Computed values

| Formula | Space group | Case | Functional | Remark | Result |
|---|---|---|---|---|---|
| AuLa2O2 | I4/mmm | - | DFT (r2SCAN) | - | R(450 nm) 19 %; R(550 nm) 14 %; R(633 nm) 13 %; R(650 nm) 12 % |
| Zn8Pd2Ir | Immm | - | DFT (r2SCAN) | - | elastic modulus c11 202 GPa; elastic modulus c12 100 GPa; elastic modulus c13 131 GPa; elastic modulus c22 175 GPa; elastic modulus c23 114 GPa; elastic modulus c33 152 GPa |
| VIn2ScO6 | R3 | at 300 kelvin | r2SCAN+U | - | lattice thermal conductivity κL 6.3 W m-1 K-1; isotopically pure κph 6.3 W m-1 K-1; κ_lat (grain size 100 nm) 4.2 W m-1 K-1; thermal diffusivity α (lattice only) 2.3 mm²/s; volumetric specific heat at constant volume 2.76 MJ/(m³ K); mode-heat-capacity-weighted average anharmonic linewidth as a percentage of frequency 2.7 |
| ZnPtNb | Immm | - | DFT (r2SCAN) | - | bulk resistivity times mean free path along the axis where the product is largest 28.0 ×10⁻¹⁶ Ω m² |
| CdMg2S3 | Fdd2 | Cd on the S site, Wyckoff site 16b, x = 0.0, y = 0.25, z = 0.37 | hybrid DFT (HSE06) | further charges may be stable | double donor level (2+/+) above Ev 2.41 eV; double donor level (2+/+) below Ec 1.17 eV; donor level (+/0) above Ev 2.68 eV; donor level (+/0) below Ec 0.89 eV |
| HfNbNi2Si4 | P4mm | - | r2SCAN+SOC | - | spin magnetisation 0.13 T |
| Pd3LaB | Pm-3m | cell parameters taken from YbPd3B | hybrid DFT (HSE06) | - | calculated electronic band gap 0.00 eV |
| Al3Au2RhZrHf2 | Amm2 | - | DFT (r2SCAN) | - | hafnium 5d density of states at the Fermi energy per eV per hafnium atom 0.68; zirconium 4d density of states at the Fermi energy per eV per zirconium atom 0.72; rhodium 4d density of states at the Fermi energy per eV per rhodium atom 0.28; gold 5d density of states at the Fermi energy per eV per gold atom 0.11; aluminum 3p density of states at the Fermi energy per eV per aluminum atom 0.26 |
| Hf6CoSe2 | P-62m | - | OFR2 | - | DOS within ~0.2 eV of EF 0.504 states/eV per atom |
| m-zirconium dioxide | - | defect pair of a substitutional C impurity at the O site and interstitial H | PBE0 | C_O–H_i(+5) may not be converged; the host may rearrange around C_O(+4) | complex binding energy (positive if bound) for C(O)^4+ + H(i)^+ -> (C(O)–H(i))^5+ 0.06 eV |
| Sn3Ti5(0001) | P6_3/mcm | Ti3Sn3-terminated, with 2 Ti beneath | DFT (r2SCAN) | - | work function φ 4.44 eV |
| Mg2YWO6 | R3 | - | RPA@r2SCAN | - | E_form -2.86 eV/atom |
| UAg2Cs2Te4 | C2/m | - | hybrid DFT (HSE06) | - | calculated smallest direct gap 1.59 eV |
| Bi4GeTe7 | P-3m1 | holes | HSE06+SOC | - | thermoelectric power (TEP) at 600 K with doping of 1e+19 per cubic centimetre 112 uV/K; thermoelectric power (TEP) at 600 K with doping of 1e+20 per cubic centimetre 165 uV/K |
| Ca3Hf2ZrP6 | C2/m | - | DFT (r2SCAN) | - | Hf–P nearest-neighbor distance 2.65 Å; Zr–P nearest-neighbor distance 2.67 Å; Ca–P nearest-neighbor distance 2.86 Å |
| PdHg2F8 | C2/m | - | DFT (r2SCAN) | - | mean atoms-in-molecules (AIM) basin volume for Hg 16.9 Å^3; mean atoms-in-molecules (AIM) basin volume for Pd 10.4 Å^3; mean atoms-in-molecules (AIM) basin volume for F 13.5 Å^3 |
| YPtSb | F-43m | - | DFT (r2SCAN) | - | ε(0) 19.3 |
| Ti4C5 | I4/m | - | DFT (r2SCAN) | - | softest optical mode frequency at q = 0 (negative if unstable) 258.0 cm⁻¹ |
| RbNiUTe3 | P21/m | - | r2SCAN+rVV10 | - | spin polarization at the Fermi level 58 % |
| perovskite barium zirconium sulfide | Pnma | at 300 kelvin | r2SCAN+rVV10 | - | median mean free path of heat-carrying phonons 6.7 nm; median vg (heat carriers) 2.8 km s⁻¹; median relaxation time of heat-carrying phonons 1.9 ps |
| Y2CuP2O | C2/m | at 600 K | DFT (r2SCAN) | - | lattice thermal conductivity κL 1.6 W m-1 K-1; isotopically pure κph 1.6 W m-1 K-1; κ_lat (grain size 100 nm) 1.3 W m-1 K-1; thermal diffusivity α (lattice only) 0.70 mm²/s; volumetric specific heat at constant volume 2.30 MJ/(m³ K); mode-heat-capacity-weighted average anharmonic linewidth as a percentage of frequency 5.3 |
| amorphous Si60B34P6 oxide | - | - | r2SCAN+rVV10 | a learned potential made the glass | density 2.109 g cm⁻³; Young's modulus (Y) 42.805 GPa; mean coordination of the cations 3.671; average bond distance 1.543 Å; energy of formation -2.787 eV/atom |
| GaBa5 | P4/mmm | - | DFT (r2SCAN) | - | calculated electronic band gap 0.00 eV |
| Zr4NS5 | C2/m | - | DFT (r2SCAN) | - | DOS(EF) 0.25 per eV per atom |
| BaSiN2 | Pnma | - | DFT (r2SCAN) | - | principal component of the electric field gradient at the barium site 11.1 ×10²¹ V/m²; ηQ(Ba) 0.86; Ba quadrupolar coupling constant CQ (absolute value) 63.4 MHz; max. NQR freq. (Ba) 35.4 MHz; principal component of the electric field gradient at the silicon site -0.84 ×10²¹ V/m²; ηQ(Si) 0.39 |
| Al3AsTe3 | Cm | - | r2SCAN+rVV10 shifted to the HSE06 gap | - | refractive index nb at 589 nm 2.99; refractive index along the c axis at 589 nm 3.09; index of refraction for 589 nm light polarized perpendicular to the bc-plane 3.14 |
| TaFeBiO6 | P4_2nm | - | r2SCAN+U | - | Ta–O nearest-neighbor distance 1.95 Å; Fe–O nearest-neighbor distance 2.02 Å; Bi–O nearest-neighbor distance 2.19 Å |
| C10H8F3LiN4O | P-1 | - | r2SCAN+rVV10 | - | elastic modulus c24 -1.4 GPa; elastic modulus c25 -2.9 GPa; elastic modulus c26 -0.4 GPa; elastic modulus c34 0.6 GPa; elastic modulus c35 0.9 GPa; elastic modulus c36 1.4 GPa |
| amorphous Al2HfO5 | - | interstitial C, site-to-site average | hybrid DFT (HSE06) | this method missed its lab check; a learned potential made the glass | vertical charge transition level above the VBM, charge -1 to 0 1.76 eV; EC − Et, vertical transition -1 → 0 3.97 eV; vertical charge transition level above the VBM, charge -1 to -2 5.21 eV; EC − Et, vertical transition -1 → -2 0.52 eV; vertical charge transition level above the VBM, charge -2 to -1 2.08 eV; EC − Et, vertical transition -2 → -1 3.65 eV |
| Ga2In2Ca5 | Cmce | - | DFT (r2SCAN) | - | absorptive part of the interband relative permittivity at 3 eV 5.9; absorptive part of the interband relative permittivity at 5 eV 5.2 |
| TiZrSe4 | P2/m | -3% biaxial strain parallel to (001), zero out-of-plane strain | r2SCAN+D3(BJ) | - | DOS within ~0.2 eV of EF 0.139 states/eV per atom; elastic strain energy 13.36 meV atom⁻¹; mean in-plane normal stress in the tension-positive convention -3.222 GPa |
| MnHfGe | P-62m | - | DFT (r2SCAN) | - | Hf magnetic moment -0.31 Bohr magnetons; Mn magnetic moment 3.35 Bohr magnetons |